At the r²SCAN level, Y₂FeSn₂ (C2/m) shows a K0 of 75 GPa.

According to r²SCAN, Lu6Si4O17 (P2/c) has a K0 of 132 GPa.

At the r²SCAN+U level, spinel zinc cobaltite shows a K0 of 229 GPa.

At the HSEsol level, Sr₂Co₂O₅ (Ima2) shows a K0 of 124 GPa.

According to r²SCAN, ErNi₂B₂ (C2/c) has a K0 of 177 GPa.

According to r²SCAN+rVV10, Ba₂PdZn (R3m) has a K0 of 20 GPa.

According to MACE-MPA-0 (machine-learned potential), CaLaPdZn (Amm2) has a K0 of 45 GPa.

According to r²SCAN+U, Li2FeF4 (Cmmm) has a K0 of 85 GPa.

At the r²SCAN level, BaSr (Cmmm) shows a K0 of 10 GPa.

According to PBEsol, FePt₆Cu (P4/mmm) has a K0 of 259 GPa.

At the r²SCAN level, Mn2Pd4GaSb (R-3m) shows a K0 of 137 GPa.

According to r²SCAN, Al3BC3 (P63/mmc) has a K0 of 159 GPa. Measurements on Al3BC3 (phase not stated) find a bulk modulus of 123 GPa (ceramic).

According to r²SCAN, NbRu₂Ir (P4/mmm) has a K0 of 306 GPa.

According to r²SCAN, Y₅Al₂As (I4/mcm) has a K0 of 57 GPa.

At the PBEsol level, Mg₂PtAg (P4/mmm) shows a K0 of 93 GPa.

According to PBEsol, HfSiO₄ (hafnium silicate) (I4̄m2) has a K0 of 113 GPa.